With DFT (PBEsol), we obtain for orthorhombic In5GaP5Bi (space group Pmm2, No. 25) a volume of the conventional unit cell (12 atoms) of 314.8 Å³. Calculations on monoclinic lithium gallate (LiGaO2) (space group Cm, No. 8) with r2SCAN meta-GGA yield a volume of the conventional unit cell of 935.4 Å³, a number of atoms in the cell of 88 and a volume per atom of 10.63 Å³. Calculations on rhombohedral ordered Hg0.75Mg0.25Te (space group R3m, No. 160) with HSE06 hybrid DFT yield a volume of the conventional unit cell (hexagonal axes, 24 atoms) of 837.9 Å³. Calculations on MgIn2S4 (space group I-42m) with DFT (PBEsol) yield a volume of the conventional unit cell (14 atoms) of 345.4 Å³ and a volume per atom of 24.67 Å³. Calculations on monoclinic Al4Ga3BN8 (space group Pm, No. 6) with DFT (PBE) yield a volume of the conventional unit cell (16 atoms) of 167.3 Å³ and a volume per atom of 10.46 Å³. Calculations on tetragonal LiAlSn2O6 (space group P4/mmm, No. 123) with DFT (PBEsol) yield a volume of the conventional unit cell of 127.1 Å³ and a number of atoms in the cell of 10. Calculations on rhombohedral Fe2Co5 (space group R-3m, No. 166) with r2SCAN meta-GGA yield a volume of the conventional unit cell (hexagonal axes) of 234.2 Å³ and a number of atoms in the cell of 21. Calculations on tetragonal AgAuO (space group P4/mmm, No. 123) with SevenNet-0 (machine-learned potential) yield a volume of the conventional unit cell (3 atoms) of 46.53 Å³.